Compound	Functional	Highest polar longitudinal optical phonon frequency [cm-1]
murdochite-type Ni6MnO8	r²SCAN+U and HSE06	651